Simulation summary

intermetallic Ta10MoWCo8 (I4/mmm) by PBEsol -> unit cell volume 573.4 Å³, number of formula units Z 2
zinc-blende CdSe by r²SCAN -> unit cell volume (8 atoms) 231.3 Å³
gallium molybdenum oxide (Ga2MoO6) (P-1) by r²SCAN+U -> unit cell volume (Z = 2) 196.9 Å³
GaBNP (Pmc2_1) by LDA -> unit-cell volume (8 atoms) 91.75 Å³, volume per atom 11.47 Å³
bismuth scandium titanium oxide (Bi7ScTi16O44) (P1) by r²SCANh -> volume of the unit cell (68 atoms) 819.4 Å³
CuCF6 (C2/m) by r²SCAN+rVV10 -> unit cell volume (Z = 4) 413.8 Å³, volume per atom 12.93 Å³
half-Heusler ScPtSb (F-43m) by r²SCAN -> unit cell volume (Z = 4) 256.8 Å³
NiC6Bi2 (R-3m) by r²SCAN+rVV10 -> unit cell volume (hexagonal axes) 427.4 Å³, number of formula units Z 3, volume per atom 15.83 Å³
zinc mercury telluride (Zn2HgTe3) (P1) by Stillinger-Weber (force field) -> volume of the conventional unit cell (Z = 2) 341.0 Å³, volume per atom 28.42 Å³
Ga2InNAs2 (Imm2) by PBEsol -> cell volume V 237.6 Å³, number of formula units Z 2
BiSb5O8S (P1) by optPBE-vdW -> unit cell volume 275.6 Å³, number of atoms in the cell 15
palladium chromium oxide (PdCrO2) (C2/m) by PET-OMat-S (machine-learned potential) (remark: doubtful) -> volume of the unit cell 94.83 Å³, number of atoms in the cell 8
zirconium sulfide (ZrS2) (Pa-3) by GFN1-xTB (tight binding) -> volume of the unit cell (Z = 4) 249.6 Å³
indium gallium nitride (InGa2N3) (P3m1) by PBEsol -> unit cell volume 76.23 Å³, number of formula units Z 1, volume per atom 12.70 Å³
barium dysprosium cobalt oxide (BaDyCo4O7) (Cmc2_1) by r²SCAN+U -> unit cell volume 713.4 Å³, number of atoms in the cell 52
chalcopyrite CuGaTe2 (I-42d) by MS1 -> conventional cell volume (16 atoms) 433.0 Å³
strontium calcium fluoride (SrCaF4) (Pmc2_1) by r²SCAN -> unit cell volume 162.1 Å³, number of formula units Z 2
β-GaN by GFN1-xTB (tight binding) -> unit cell volume 103.3 Å³, number of formula units Z 4
BaSiB2O6 (P3_2) by r²SCAN -> conventional cell volume (30 atoms) 321.3 Å³
Hf2Nb2CN (Cmmm) by r²SCAN+SOC -> unit cell volume 177.7 Å³, number of formula units Z 2, volume per atom 14.81 Å³
MgTiCu4 (F-43m) by r²SCAN+SOC -> unit cell volume 324.8 Å³, number of atoms in the cell 24
barium manganese palladium oxide (Ba2Mn3Pd7O14) (C2/m) by PBE+U -> unit cell volume 726.4 Å³, number of formula units Z 2
mercury cadmium oxide (HgCdO2) (C2/m) by HSE06+D3 -> cell volume 120.6 Å³, number of atoms in the cell 8
C11H7N (P2_1) by r²SCAN+D3(BJ) -> unit-cell volume 373.1 Å³, number of atoms in the cell 38